Calculated properties

Cs3Sc3ZrTe8 (space group R-3m) by r²SCAN+rVV10 => Sc–Te nearest-neighbor distance 2.93 Å, Zr–Te nearest-neighbor distance 2.94 Å, Cs–Te nearest-neighbor distance 3.75 Å
Ta5Cu4Ge4 (space group I4/m) by r²SCAN => Cu–Ge nearest-neighbor distance 2.37 Å, Ta–Ge nearest-neighbor distance 2.62 Å
PaOTeBr (space group No. 160) by r²SCAN+rVV10 => Pa–O nearest-neighbor distance 2.25 Å, O–Br nearest-neighbor distance 3.01 Å, Pa–Te nearest-neighbor distance 3.10 Å
BaAu2Zn2 (space group P4/nmm) by r²SCAN => Au–Zn nearest-neighbor distance 2.65 Å, Ba–Au nearest-neighbor distance 3.42 Å
Sr3CuGa2 (space group Pnma) by r²SCAN => Cu–Ga nearest-neighbor distance 2.55 Å, Sr–Cu nearest-neighbor distance 3.13 Å, Sr–Ga nearest-neighbor distance 3.19 Å
Pt8In2Sb (space group P4/mmm) by r²SCAN => Pt–Sb nearest-neighbor distance 2.68 Å, dNN(Pt–Pt) 2.83 Å, Pt–In nearest-neighbor distance 2.84 Å
Y2In3PuTe6 (space group C2/m) by r²SCAN+rVV10 => Y–Te nearest-neighbor distance 3.09 Å, Pu–Te nearest-neighbor distance 3.14 Å, In–Te nearest-neighbor distance 3.34 Å
TiTa2Mo (space group Immm) by r²SCAN => Ta–Mo nearest-neighbor distance 2.69 Å, Ti–Mo nearest-neighbor distance 2.82 Å
ordered Ba0.5Sr0.5PdZn (space group No. 164) by r²SCAN => Pd–Zn nearest-neighbor distance 2.56 Å, Sr–Zn nearest-neighbor distance 3.30 Å, Ba–Pd nearest-neighbor distance 3.47 Å
YPdZn (space group No. 189) by r²SCAN => Pd–Zn nearest-neighbor distance 2.64 Å, Y–Pd nearest-neighbor distance 2.93 Å
Na2ThUSe4 (space group No. 10) by r²SCAN+rVV10 => Th–Se nearest-neighbor distance 2.95 Å, U–Se nearest-neighbor distance 2.95 Å, Na–Se nearest-neighbor distance 2.98 Å
Sc4Ru2PdSn (space group No. 166) by r²SCAN => Sc–Pd nearest-neighbor distance 2.74 Å, Sc–Ru nearest-neighbor distance 2.80 Å, Sc–Sn nearest-neighbor distance 2.90 Å
CaLa7Sc8O24 (space group No. 6) by r²SCAN => Sc–O nearest-neighbor distance 2.08 Å, Ca–O nearest-neighbor distance 2.36 Å, La–O nearest-neighbor distance 2.38 Å
ZrSeS (space group No. 31) by r²SCAN+rVV10 => Zr–S nearest-neighbor distance 2.56 Å, Zr–Se nearest-neighbor distance 2.68 Å
sodium tetraiodoindate (space group No. 14) by r²SCAN+rVV10 => In–I nearest-neighbor distance 2.71 Å, Na–I nearest-neighbor distance 3.12 Å
CsNaMoS4 (space group No. 11) by r²SCAN+rVV10 => Mo–S nearest-neighbor distance 2.17 Å, Na–S nearest-neighbor distance 2.83 Å, Cs–S nearest-neighbor distance 3.40 Å